DFT results

crystal; symmetry; functional; remark; magnetic moment [μB per formula unit]
orthorhombic CHfSc; Pnma; r2SCAN; -; 0.71
CaPoF6; Fm-3m; HSE06; -; 0.00
hexagonal Ba3Co2MoO9; P6_3/mmc; r2SCAN; -; 0.00
NiRu2Al3; Cmmm; r2SCAN; -; 0.00
tetragonal MgNiPd2; P4/mmm; r2SCAN; -; 0.00
monoclinic Co2Na2Nb4O13; C2/m; PBE+U; another spin order may be lower; 6.01
YPt2Ni; P4/mmm; MS2; -; 0.53
Sr5Bi3O; I4/mcm; r2SCAN+rVV10; -; 0.00
trigonal CCl2Cr2; P-3m1; HSE06+D3; -; 0.00
monoclinic MnNiS4; C2/m; r2SCAN; other calculations of this phase find no net moment; 2.81
tetragonal AlAuTe2; I-42d; r2SCAN; -; 0.00
CsAuF6; R-3; r2SCAN+rVV10; -; 0.00